Simulation summary

## SnPt2O6 in C2/m
HSE06+D3 results
shortest O nearest-neighbour distance: 2.008 angstrom
d_max from O to its first coordination shell: 2.098 angstrom